Computed values

When orthorhombic Zn₂SrAs₂ (Pnma) is calculated with DFT (r2SCAN), the Vzz at the Sr nucleus is -2.70 ×10²¹ V/m², the Sr quadrupolar asymmetry parameter ηQ is 0.74, the magnitude of the Sr quadrupole coupling constant is 19.9 MHz and the highest NQR transition frequency for Sr is 3.17 MHz. When hexagonal Al₂PdRhTi₂ (P6̄m2) is calculated with DFT (r2SCAN), the Vzz at the Pd nucleus is 7.62 ×10²¹ V/m², the Pd quadrupolar asymmetry parameter ηQ is 0.00, the magnitude of the Pd quadrupole coupling constant is 122 MHz and the highest NQR transition frequency for Pd is 36.5 MHz. When tetragonal Bi₂Sr₄N (I4/mmm) is calculated with r2SCAN+rVV10, the Vzz at the Bi nucleus is -1.95 ×10²¹ V/m², the Bi quadrupolar asymmetry parameter ηQ is 0.00, the magnitude of the Bi quadrupole coupling constant is 19.9 MHz, the highest NQR transition frequency for Bi is 3.32 MHz, the Vzz at the N nucleus is 1.06 ×10²¹ V/m² and the N quadrupolar asymmetry parameter ηQ is 0.00. When tetragonal Mn₄YGe₆ (I4̄2m) is calculated with DFT (r2SCAN), the Vzz at the Y nucleus is 6.99 ×10²¹ V/m², the Y quadrupolar asymmetry parameter ηQ is 0.12, the Vzz at the Mn nucleus is -5.27 ×10²¹ V/m², the Mn quadrupolar asymmetry parameter ηQ is 0.36, the magnitude of the Mn quadrupole coupling constant is 42.0 MHz and the highest NQR transition frequency for Mn is 12.3 MHz. We ran DFT (r2SCAN) on Rh2PtZn (I-4m2) and found that its Vzz at the Zn nucleus is 0.36 ×10²¹ V/m², its Zn quadrupolar asymmetry parameter ηQ is 0.00, its magnitude of the Zn quadrupole coupling constant is 1.07 MHz and its highest NQR transition frequency for Zn is 0.322 MHz. We ran r2SCAN+rVV10 on monoclinic HfMn₂Se₆ (C2/m) and found that its Vzz at the Mn nucleus is -0.90 ×10²¹ V/m², its Mn quadrupolar asymmetry parameter ηQ is 0.94, its magnitude of the Mn quadrupole coupling constant is 7.20 MHz, its highest NQR transition frequency for Mn is 1.92 MHz, its Vzz at the Hf nucleus is -6.52 ×10²¹ V/m² and its Hf quadrupolar asymmetry parameter ηQ is 0.26. When monoclinic Mg₃PN (P2₁/m) is calculated with DFT (r2SCAN), the Vzz at the P nucleus is 0.90 ×10²¹ V/m², the P quadrupolar asymmetry parameter ηQ is 0.34, the Vzz at the N nucleus is 0.80 ×10²¹ V/m², the N quadrupolar asymmetry parameter ηQ is 0.63, the magnitude of the N quadrupole coupling constant is 0.397 MHz and the highest NQR transition frequency for N is 0.359 MHz. When triclinic C₂₁H₂₁NO (P1) is calculated with r2SCAN+rVV10, the Vzz at the O nucleus is -16.3 ×10²¹ V/m², the O quadrupolar asymmetry parameter ηQ is 0.13, the magnitude of the O quadrupole coupling constant is 10.1 MHz, the highest NQR transition frequency for O is 3.01 MHz, the Vzz at the N nucleus is -8.09 ×10²¹ V/m² and the N quadrupolar asymmetry parameter ηQ is 0.06.